{"compound": "AuSn4(010) (Ccce)/magnesium hydride (100) (P4_2/mnm) Schottky contact", "method": "r²SCAN+rVV10 with HSE06 band edges", "remark": "this method failed a lab check: a barrier's change between two metals on one substrate", "n-type barrier height [eV]": 1.50, "p-type barrier height [eV]": 3.38}
{"compound": "ordered CsMg0.5Cd0.5Bi", "space_group": "P-4m2", "method": "r²SCAN+rVV10", "average Cs Bader charge [e]": 0.67, "average Mg Bader charge [e]": 1.50, "average Cd Bader charge [e]": 0.16, "average Bi Bader charge [e]": -1.49}
{"compound": "Mn2K3Br2Cl5", "space_group": "I4/mmm", "method": "r²SCAN+U+rVV10", "occupation n_3p per K atom": 6.0, "DOS-weighted average of E − E_VBM over occupied K 3p states [eV]": -12.22, "occupation n_3d per Mn atom": 5.2, "DOS-weighted average of E − E_VBM over occupied Mn 3d states [eV]": -2.67, "occupation n_4p per Br atom": 5.7, "DOS-weighted average of E − E_VBM over occupied Br 4p states [eV]": -1.11}
{"compound": "NpCa5N5", "space_group": "C2/m", "method": "r2SCAN", "average atomic basin volume of calcium from Bader analysis [Å^3]": 13.4, "average atomic basin volume of neptunium from Bader analysis [Å^3]": 15.7, "average atomic basin volume of nitrogen from Bader analysis [Å^3]": 17.2}
{"compound": "Ga2AlIn3N3Sb3", "space_group": "P31m", "method": "TASK", "electronic density of states near the Fermi level (within about 0.4 eV) [states/eV per atom]": 0.144}
{"compound": "ordered Cd2PbSe1.5S0.5Te", "space_group": "C2", "method": "SevenNet-l3i5 (machine-learned potential)", "wavenumber of the lowest-lying optical phonon at the Brillouin zone centre (negative if imaginary) [cm-1]": 19.01}
{"compound": "Al8PtCu3Ti4", "space_group": "I4/mmm", "method": "MACE-MPA-0 (machine-learned potential)", "remark": "doubtful: it relaxed to a cell whose proportions differ from the given one's by over 8%", "heat of formation [eV atom⁻¹]": -0.44}
{"compound": "Zr6Hf3N", "space_group": "Cmc2_1", "method": "r2SCAN", "shear modulus G [GPa]": 59.5, "elastic modulus [GPa]": 151, "Poisson coefficient": 0.27, "ρ [g/cm3]": 8.60, "bulk modulus (K) [GPa]": 111, "universal anisotropy factor AU": 0.01}